[r2SCAN] Zr2Cr4Zn3N3 (C2/c): total magnetic moment per atom = 0.0 μB per atom
[PBEsol] FeCoSb4(110) surface (#10), 8.4 Å thin film (remark: doubtful): total magnetic moment per atom = 0.1 μB per atom
[r2SCAN] BiCu6O8 (Fm-3m): total magnetic moment per atom = 0.0 μB per atom
[r2SCAN] TiFe4Si2 (#136): total magnetic moment per atom = 1.2 μB per atom
[r²SCAN+rVV10] K2PdS2 (Immm): total magnetic moment per atom = 0.0 μB per atom
[r2SCAN] Cu3Au-type TiZn3: total magnetic moment per atom = 0.0 μB per atom
[r2SCAN] VPt (#51): total magnetic moment per atom = 0.0 μB per atom
[r2SCAN] Hf2Ti2Mn3Ir (Pmmm), -0.8% biaxial strain in the (100) plane (remark: doubtful): total magnetic moment per atom = 0.2 μB per atom
[r2SCAN] Sc2Co4GaGe3 (#115): total magnetic moment per atom = 0.0 μB per atom
[r²SCAN0] olivine LiNiPO4 (remark: in its own antiferromagnetic order): total magnetic moment per atom = 0.0 μB per atom
[r²SCAN-L] Zr2VN3 (#71): total magnetic moment per atom = 0.3 μB per atom
[r2SCAN] Ti2Sn (Cmcm): total magnetic moment per atom = 0.0 μB per atom
[r2SCAN] Co6BPb2 (#225): total magnetic moment per atom = 1.1 μB per atom
[r²SCAN+U+rVV10] Ni2TiRe2TeO14 (#143) (remark: the magnetic order is undecided): total magnetic moment per atom = 0.0 μB per atom
[r²SCAN+U] TlBaUBr6 (P-31c): total magnetic moment per atom = 0.3 μB per atom
[r²SCAN+rVV10] La2CuSbSe5 (#46): total magnetic moment per atom = 0.0 μB per atom
[r2SCAN] MgZn2Te3 (#44): total magnetic moment per atom = 0.0 μB per atom
[r²SCAN+rVV10] Cs2Hg2UBr6 (#12): total magnetic moment per atom = 0.2 μB per atom
[r²SCANh] Tl2Cu2SnS4 (#72): total magnetic moment per atom = 0.0 μB per atom
[r2SCAN] Mg3ZrO5 (#29): total magnetic moment per atom = 0.0 μB per atom